Calculated properties

Q: What does r2SCAN+rVV10 give for Ag₂CoSb in Fm3̄m, cubic (remark: not the ground state)?
A: The net magnetic moment is 2.02 μB/formula unit.

Q: What does r2SCAN+rVV10 give for Ag₃BrCl₄ in Cc, monoclinic?
A: The net magnetic moment is 0.00 μB/formula unit.

Q: What does r2SCAN meta-GGA give for Sr₂Ru₃O₈ in C2/m, monoclinic (remark: other calculations of this phase find no net moment)?
A: The net magnetic moment is 6.00 μB/formula unit.

Q: What does r2SCAN+U give for Fr₄MnCl₆ in R3̄c, rhombohedral (remark: the magnetic order is undecided)?
A: The net magnetic moment is 5.00 μB/formula unit.

Task: estimate the r2SCAN+rVV10 result for PuRhBi in Pnma, orthorhombic.
Answer: net magnetic moment 0.00 μB/formula unit

Task: estimate the r2SCAN meta-GGA result for SrCu₉Ge₄ in I4/mcm, tetragonal.
Answer: net magnetic moment 0.00 μB/formula unit

Task: estimate the r2SCAN+U result for LiMnVO₅ in R3, rhombohedral (remark: the magnetic order is undecided).
Answer: net magnetic moment 3.00 μB/formula unit

Q: What does r2SCAN+rVV10 give for InCr₂BS₆ in P2₁/m, monoclinic?
A: The net magnetic moment is 0.00 μB/formula unit.

Task: estimate the optB86b-vdW result for AgCuNi₂O₄ in P6̄m2, hexagonal (remark: another spin order may be lower).
Answer: net magnetic moment 1.84 μB/formula unit

Task: estimate the r2SCAN meta-GGA result for Na₄MnCu₃F₁₂ in Im3̄m, cubic (remark: another spin order may be lower).
Answer: net magnetic moment 5.62 μB/formula unit

Task: estimate the r2SCAN+U result for BiNiNpO6 in P-31c.
Answer: net magnetic moment 0.00 μB/formula unit

Q: What does HSE06 hybrid DFT give for ThSn₂O₄ in I4/mmm, tetragonal?
A: The net magnetic moment is 0.00 μB/formula unit.

Q: What does r2SCAN meta-GGA give for Ca₃SeF₄ in R3̄m, rhombohedral?
A: The net magnetic moment is 0.00 μB/formula unit.

Q: What does r2SCAN meta-GGA give for YRhO₃ in R3̄, rhombohedral?
A: The net magnetic moment is 0.00 μB/formula unit.

Task: estimate the HSE06 hybrid DFT result for MgV₂O₅ in Cmcm, orthorhombic.
Answer: net magnetic moment 0.00 μB/formula unit

Q: What does optB86b-vdW+U give for Ce₂O₂S in P3̄m1, trigonal?
A: The net magnetic moment is 2.0 μB/formula unit.